DFT results

At the r2SCAN meta-GGA level, ScNiGa₂ on an O-terminated diamond(001) substrate shows an interface energy of -5.58 J m-2.

At the r2SCAN meta-GGA level, Er₃Si₅ on a silicon(110) substrate, with Ir segregated at the interface shows an interface energy of -0.16 J m-2.

According to r2SCAN meta-GGA, ScGa on a gallium arsenide (110) substrate has an interface energy of -0.39 J m-2.

At the r2SCAN meta-GGA level, CuAl on a 4H-SiC(0001) substrate shows an interface energy of 1.99 J m-2.

At the r2SCAN meta-GGA level, Ti3AlC2 on α-Ga2O3(0001) shows an interface energy of -4.46 J m-2.

According to r2SCAN meta-GGA, Hf₃Si₂ on a cadmium telluride (001) substrate has an interface energy of 0.67 J m-2.

According to r2SCAN meta-GGA, Zr₃Si₂ on a gallium antimonide (001) substrate has an interface energy of 0.21 J m-2.

At the r2SCAN meta-GGA level, beryllium on a gallium antimonide (001) substrate shows an interface energy of 1.54 J m-2.

At the r2SCAN meta-GGA level, potassium on a gallium phosphide (110) substrate shows an interface energy of 0.04 J m-2.

According to r2SCAN meta-GGA, PtBi on ZnTe(001) has an interface energy of 0.60 J m-2.

At the r2SCAN meta-GGA level, ruthenium on an indium phosphide (001) substrate shows an interface energy of 0.393 J m-2.

At the r2SCAN meta-GGA level, Zr5Si3 on Si(110), with segregated H shows an interface energy of 0.86 J m-2.

At the r2SCAN meta-GGA level, the Cu/Nb interface shows an interfacial energy of 0.506 J m-2 and a work of separation W_sep of 3.27 J m-2.

According to r2SCAN meta-GGA, calcium monosilicide on a zinc sulfide (001) substrate has an interface energy of -1.60 J m-2.

At the r2SCAN meta-GGA level, Sc3FeC4 on 3C-SiC(001) shows an interface energy of 1.52 J m-2.

According to r2SCAN meta-GGA, YPd3 on GaAs(001) has an interface energy of 0.24 J m-2.

According to r2SCAN meta-GGA, Sc₃Si₅ on a beryllium telluride (110) substrate has an interface energy of 0.259 J m-2.

At the r2SCAN meta-GGA level, rhodium on a zinc selenide (001) substrate shows an interface energy of 1.32 J m-2.

According to r2SCAN meta-GGA, Rh₂Si on a zinc telluride (001) substrate has an interface energy of 1.37 J m-2.

At the r2SCAN meta-GGA level, Ru₂Si on a silicon(001) substrate, with Ti segregated at the interface shows an interface energy of -0.46 J m-2.

At the r2SCAN meta-GGA level, Cr₃Ga on an indium arsenide (110) substrate shows an interface energy of 1.44 J m-2.

At the r2SCAN meta-GGA level, Pt₃Pb on a zinc oxide (0001) substrate shows an interface energy of 0.79 J m-2.

At the r2SCAN meta-GGA level, Cr3Si on InAs(001) shows an interface energy of 1.96 J m-2.

At the r2SCAN meta-GGA level, tantalum monoboride on an AlGaN₂(0001) substrate shows an interface energy of 1.58 J m-2.